Computed values

HfYAlOxNy glass (Hf:Y:Al = 60:30:10, O:N = 50:50) | r²SCAN+rVV10 (remark: a learned potential made the glass) | harmonic heat capacity (100 K): 0.127 J/(g K) | harmonic heat capacity (150 K): 0.185 J/(g K) | harmonic heat capacity (200 K): 0.232 J/(g K) | harmonic heat capacity (250 K): 0.267 J/(g K) | harmonic heat capacity (300 K): 0.292 J/(g K) | harmonic heat capacity (400 K): 0.325 J/(g K)
B–C–H glass (10 at.% B, 45 at.% C and 45 at.% H, mass density 2.194 g cm⁻³) | r²SCAN+rVV10 (remark: a learned potential made the glass; the glass is under strong stress) | harmonic heat capacity (100 K): 0.156 J/(g K) | harmonic heat capacity (150 K): 0.337 J/(g K) | harmonic heat capacity (200 K): 0.541 J/(g K) | harmonic heat capacity (250 K): 0.758 J/(g K) | harmonic heat capacity (300 K): 0.980 J/(g K) | harmonic heat capacity (400 K): 1.40 J/(g K)
amorphous Si28Sb14Ge12Se46 | r²SCAN+rVV10 (remark: a learned potential made the glass) | harmonic heat capacity (100 K): 0.212 J/(g K) | harmonic heat capacity (150 K): 0.262 J/(g K) | harmonic heat capacity (200 K): 0.292 J/(g K) | harmonic heat capacity (250 K): 0.311 J/(g K) | harmonic heat capacity (300 K): 0.323 J/(g K) | harmonic heat capacity (400 K): 0.336 J/(g K)
Ge0.44Si0.22Se0.34 glass | r²SCAN+rVV10 (remark: a learned potential made the glass) | harmonic heat capacity (100 K): 0.226 J/(g K) | harmonic heat capacity (150 K): 0.285 J/(g K) | harmonic heat capacity (200 K): 0.318 J/(g K) | harmonic heat capacity (250 K): 0.338 J/(g K) | harmonic heat capacity (300 K): 0.350 J/(g K) | harmonic heat capacity (400 K): 0.364 J/(g K)
amorphous Co81B10Mo9 | r2SCAN meta-GGA (remark: a learned potential made the glass) | harmonic heat capacity (500 K): 0.416 J/(g K) | harmonic heat capacity (600 K): 0.421 J/(g K)
Si–C–H glass (38 at.% Si, 38 at.% C and 24 at.% H, mass density 1.773 g cm⁻³) | r²SCAN+rVV10 (remark: a learned potential made the glass) | harmonic heat capacity (500 K): 1.16 J/(g K) | harmonic heat capacity (600 K): 1.25 J/(g K)